Calculated properties

compound	symmetry	theory	result
CaAs2I8	No. 2	r2SCAN+rVV10	field gradient Vzz (Ca) 1.37 ×10²¹ V/m²; field gradient's asymmetry (Ca) 0.76; quadrupole coupling size (Ca) 1.35 MHz; highest NQR line (Ca) 0.273 MHz; field gradient Vzz (As) -9.34 ×10²¹ V/m²; field gradient's asymmetry (As) 0.76
BaPb5Te6	C2/m	r2SCAN+rVV10	field gradient Vzz (Ba) -0.73 ×10²¹ V/m²; field gradient's asymmetry (Ba) 0.35; quadrupole coupling size (Ba) 4.15 MHz; highest NQR line (Ba) 2.12 MHz
Au2GaAl6	Immm	r2SCAN meta-GGA	field gradient Vzz (Ga) 2.08 ×10²¹ V/m²; field gradient's asymmetry (Ga) 0.00; quadrupole coupling size (Ga) 8.61 MHz; highest NQR line (Ga) 4.31 MHz
Ca2LaZn2	No. 127	r2SCAN meta-GGA	field gradient Vzz (Ca) -1.17 ×10²¹ V/m²; field gradient's asymmetry (Ca) 0.94; quadrupole coupling size (Ca) 1.15 MHz; highest NQR line (Ca) 0.223 MHz; field gradient Vzz (La) 4.96 ×10²¹ V/m²; field gradient's asymmetry (La) 0.00
Cs2MoC2O4S5	No. 33	r2SCAN meta-GGA	field gradient Vzz (Mo) 3.92 ×10²¹ V/m²; field gradient's asymmetry (Mo) 0.39; quadrupole coupling size (Mo) 2.08 MHz; highest NQR line (Mo) 0.607 MHz
CeAuSiH	No. 164	r2SCAN meta-GGA	field gradient Vzz (Si) 2.89 ×10²¹ V/m²; field gradient's asymmetry (Si) 0.04; field gradient Vzz (H) 0.36 ×10²¹ V/m²; field gradient's asymmetry (H) 0.01; quadrupole coupling size (H) 0.025 MHz; highest NQR line (H) 0.019 MHz
LiCa3SbO6	No. 167	r2SCAN meta-GGA	field gradient Vzz (Li) 0.036 ×10²¹ V/m²; field gradient's asymmetry (Li) 0.00; quadrupole coupling size (Li) 0.035 MHz; highest NQR line (Li) 0.017 MHz; field gradient Vzz (Ca) -1.35 ×10²¹ V/m²; field gradient's asymmetry (Ca) 0.74
hexagonal trilithium antimonide	No. 194	r2SCAN meta-GGA	field gradient Vzz (Sb) 3.24 ×10²¹ V/m²; field gradient's asymmetry (Sb) 0.00; quadrupole coupling size (Sb) 42.5 MHz; highest NQR line (Sb) 12.8 MHz